When p-type conduction in Cu₂HgGeTeSe₃ (Cm) is calculated with r2SCAN with spin–orbit coupling (remark: The undoped crystal's own electrons and holes change the coefficient by 10 μV/K or more up to 10¹⁹ per cm³ at 300 K, up to 10²⁰ at 600 K and up to 10²⁰ at 900 K, and the second set's often at heavier doping and lower temperature too. Those values, of which some even have their sign reversed, hang on the overlap, and on giving electrons and holes the same relaxation time. r2SCAN can close a real gap. HSE06 gives these bands a gap of 0.38 eV), the highest power factor normalised by the relaxation time at 300 K with a Seebeck coefficient of magnitude no less than 100 microvolts per K is 6.2 ×10¹⁰ W/(m K² s).
We ran HSE06 with spin–orbit coupling on p-type conduction in lithium niobite (LiNbO₂) and found that its max. power factor/τ (T = 300 K) is 4.2 ×10¹⁰ W/(m K² s), its max. power factor/τ (T = 600 K) is 11 ×10¹⁰ W/(m K² s) and its max. power factor/τ (T = 900 K) is 21 ×10¹⁰ W/(m K² s).
We ran HSE06 hybrid DFT on p-type conduction in PrBi₂O₄Cl (P4/mmm) and found that its max. power factor/τ (T = 300 K) is 10 ×10¹⁰ W/(m K² s), its max. power factor/τ (T = 600 K) is 28 ×10¹⁰ W/(m K² s) and its max. power factor/τ (T = 900 K) is 47 ×10¹⁰ W/(m K² s).
When p-type conduction in Ag₃NbSe₂S₂ (Cmm2) is calculated with r2SCAN with spin–orbit coupling, the highest power factor normalised by the relaxation time at 300 K with a Seebeck coefficient of magnitude no less than 100 microvolts per K is 15 ×10¹⁰ W/(m K² s).
When p-type conduction in InAl₂N₃ (Cc) is calculated with HSE06 with spin–orbit coupling, the max. power factor/τ (T = 300 K) is 17 ×10¹⁰ W/(m K² s), the max. power factor/τ (T = 600 K) is 38 ×10¹⁰ W/(m K² s) and the max. power factor/τ (T = 900 K) is 52 ×10¹⁰ W/(m K² s).
We ran HSE06 with spin–orbit coupling on p-type conduction in ordered Cd₀.₅Zn₀.₅S (Pmc2₁) and found that its highest power factor normalised by the relaxation time at 300 K with a Seebeck coefficient of magnitude no less than 100 microvolts per K is 7.8 ×10¹⁰ W/(m K² s).
We ran r2SCAN with spin–orbit coupling on electrons in NaH2AsO4·H2O (P21/m) and found that its max. power factor/τ (T = 300 K) is 3.1 ×10¹⁰ W/(m K² s), its max. power factor/τ (T = 600 K) is 8.5 ×10¹⁰ W/(m K² s) and its max. power factor/τ (T = 900 K) is 15 ×10¹⁰ W/(m K² s).
When p-type conduction in scandium sesquioxide (R3̄c) is calculated with r2SCAN with spin–orbit coupling (remark: The holes are so heavy that they may hop rather than move in bands, which the calculation assumes), the max. power factor/τ (T = 300 K) is 28 ×10¹⁰ W/(m K² s), the max. power factor/τ (T = 600 K) is 40 ×10¹⁰ W/(m K² s) and the max. power factor/τ (T = 900 K) is 41 ×10¹⁰ W/(m K² s).